Computed values

scandium tantalate (ScTaO4) (C2/c), conduction electrons by r²SCAN+SOC => Seebeck coefficient at 900 K and a carrier concentration of 1e+18 cm⁻³ -783 μV K⁻¹, Seebeck coefficient at 900 K and a carrier concentration of 1e+19 cm⁻³ -585 μV K⁻¹, Seebeck coefficient at 900 K and a carrier concentration of 1e+20 cm⁻³ -388 μV K⁻¹, Seebeck coefficient at 900 K and a carrier concentration of 1e+21 cm⁻³ -200 μV K⁻¹